Computed values

Crystal & Symmetry & System & Functional & Remark & Result \\
\hline
orthorhombic F3 O1 W1 & P2$_{1}$2$_{1}$2$_{1}$, No. 19 & - & r²SCAN+U and HSE06 & signs depend on the cell's orientation & piezoelectric stress constant (e$_{14}$) -0.09 C/m²; piezoelectric stress constant (e$_{25}$) -0.11 C/m²; piezoelectric stress constant (e$_{36}$) 0.04 C/m² \\
Ra2SbI & R-3m & - & HSE06 hybrid DFT & - & calculated VBM–CBM gap 1.68 eV \\
orthorhombic C$_{3}$H$_{10}$Cd$_{2}$N$_{2}$Se$_{2}$ & Cmc2$_{1}$, No. 36 & - & r²SCAN+rVV10 & - & EFG V$_{zz}$ (N) -6.85 ×10²¹ V/m²; η$_{Q}$(N) 0.36; absolute value of the nuclear quadrupole coupling constant of nitrogen 3.39 MHz; highest N NQR frequency 2.85 MHz; EFG V$_{zz}$ (Cd) 5.01 ×10²¹ V/m²; η$_{Q}$(Cd) 0.73 \\
Tl4Nb2O7 & P-3m1 & - & r²SCAN+rVV10 & - & EFG V$_{zz}$ (Nb) 5.65 ×10²¹ V/m²; η$_{Q}$(Nb) 0.00; absolute value of the nuclear quadrupole coupling constant of niobium 43.7 MHz; highest Nb NQR frequency 7.29 MHz \\
monoclinic Cl1 Cs1 I2 Sn1 & Cm, No. 8 & - & r²SCAN+rVV10 shifted to the HSE06 gap & - & refractive index for 589 nm light polarised parallel to the c-axis 2.30; refractive index n$_{a}$ at 589 nm 3.16; refractive index along the b axis at 589 nm 3.19 \\
BaAg2SnSe2S2 & C2 & holes & HSE06 with spin–orbit coupling & - & Seebeck coefficient S at T = 300 K and doping concentration 1e+18 cm⁻³ 383 μV K⁻¹; Seebeck coefficient S at T = 300 K and doping concentration 1e+19 cm⁻³ 195 μV K⁻¹; Seebeck coefficient S at T = 300 K and doping concentration 1e+20 cm⁻³ 60 μV K⁻¹ \\
monoclinic Ba2 Ca3 Sr1 Te6 & C2/m, No. 12 & conduction electrons & HSE06 with spin–orbit coupling & - & Seebeck coefficient S at T = 600 K and doping concentration 1e+18 cm⁻³ -571 μV K⁻¹; Seebeck coefficient S at T = 600 K and doping concentration 1e+19 cm⁻³ -374 μV K⁻¹; Seebeck coefficient S at T = 600 K and doping concentration 1e+20 cm⁻³ -186 μV K⁻¹; Seebeck coefficient S at T = 600 K and doping concentration 1e+21 cm⁻³ -52 μV K⁻¹ \\
monoclinic Ca1 La2 O6 Ti1 & P2$_{1}$/c, No. 14 & - & HSE06 hybrid DFT & - & optical dielectric constant 4.36; refraction index 2.09; optical birefringence 0.046; reflectance R (hν < E$_{g}$) 0.124; high-frequency polarizability α$_{∞}$ 17.1 Å³ per formula unit \\